When ScHf2Pd4Si4 (Immm) is calculated with r²SCAN, the formation energy is -0.90 eV/atom.
We ran HSE on the (11-20) surface of CdS (P63mc) (ending in CdS over CdS, from the bulk band edges) and found that its surface electron affinity is 4.51 eV. Experiment gives CdS (wurtzite, P63mc) a surface electron affinity of 4.73 eV.